Calculated properties

[DFT-r2SCAN] hexagonal PbRbIO6 (P6_322, No. 182): constant-volume heat capacity (Cv, 50 K) = 45.9 J/(mol K), constant-volume heat capacity (Cv, 100 K) = 83.7 J/(mol K), constant-volume heat capacity (Cv, 200 K) = 139.5 J/(mol K), constant-volume heat capacity (Cv, 298 K) = 172.8 J/(mol K), constant-volume heat capacity (Cv, 600 K) = 208.8 J/(mol K), constant-volume heat capacity (Cv, 1000 K) = 218.7 J/(mol K)
[r2SCAN+rVV10] Y6AlTe2 (P-62m): E above hull = 37 meV/atom, energy of cohesion = 4.68 eV/atom, D(EF) = 0.73 per eV per atom, γ_bare = 15.48 mJ/(mol K²), ρ_calc = 5.42 g/cc, formation energy with SOC = -0.804 eV/atom
[r2SCAN+rVV10] orthorhombic Ca6P3F (Cmc2_1, No. 36): E above hull = 115 meV/atom, energy of cohesion = 4.03 eV/atom, D(EF) = 0.34 per eV per atom, γ_bare = 7.9 mJ/(mol K²), ρ_calc = 2.27 g/cc
[PBEsol+DMFT] Co2TiSi2 (I4/mmm): electronic specific-heat coefficient γ = 7.740 mJ/(mol K²)